DFT results

intermetallic Y5Co19 (space group R-3m)
functional: r2SCAN
energy above hull (E_hull): 33 meV/atom
E_coh per atom: 4.68 eV atom⁻¹
ρ_calc: 7.60 g/cm^3

CsNa2CeBr6 (space group R3)
functional: r²SCAN+U
energy above hull (E_hull): 37 meV/atom
ρ_calc: 3.68 g/cm^3

thallium erbium yttrium sulfide Tl2ErYS4 (space group P2/m)
functional: r²SCAN+rVV10
remark: 4f levels left out
energy above hull (E_hull): 0.0 meV/atom
ρ_calc: 6.47 g/cm^3
ΔE_f with SOC: -1.704 eV atom⁻¹

Li2TcO3 (space group C2/c)
functional: r2SCAN
energy above hull (E_hull): 10 meV/atom
E_coh per atom: 5.00 eV atom⁻¹
ρ_calc: 4.99 g/cm^3